With r2SCAN+rVV10, we obtain for potassium lithium uranium selenide (KLiUSe$_3$) [No. 11] a formation energy relative to the convex hull of 22 meV per atom, a cohesive energy per atom of 4.31 eV atom⁻¹, a DOS(E$_F$) of 0.43 per eV per atom, an unrenormalised electronic heat capacity coefficient of 6.00 mJ/(mol K²), a density ρ of 5.11 g cm⁻³ and a formation enthalpy with spin-orbit coupling of -1.538 eV atom⁻¹.

Calculations on SrSnB2S6 [R-3] with r2SCAN yield an isochoric heat capacity C$_V$ at T = 50 K of 63 J/(mol K), an isochoric heat capacity C$_V$ at T = 100 K of 120 J/(mol K), an isochoric heat capacity C$_V$ at T = 200 K of 177 J/(mol K), an isochoric heat capacity C$_V$ at T = 298 K of 204 J/(mol K), an isochoric heat capacity C$_V$ at T = 600 K of 234 J/(mol K) and an isochoric heat capacity C$_V$ at T = 1000 K of 243 J/(mol K).

Calculations on niobium monosulfide (NbS) [No. 187] with PBEsol+DMFT yield an electronic specific-heat coefficient γ of 3.692 mJ/(mol K²).

Measurements on EuB6 (Pm-3m) find a density of 4.938 g/cm³ (300 K, X-ray). Calculations on europium hexaboride (EuB6) [No. 221] with r2SCAN yield a formation energy relative to the convex hull of 0.0 meV per atom, a cohesive energy per atom of 6.17 eV atom⁻¹, a DOS(E$_F$) of 0.27 per eV per atom, an unrenormalised electronic heat capacity coefficient of 4.48 mJ/(mol K²) and a density ρ of 5.03 g cm⁻³.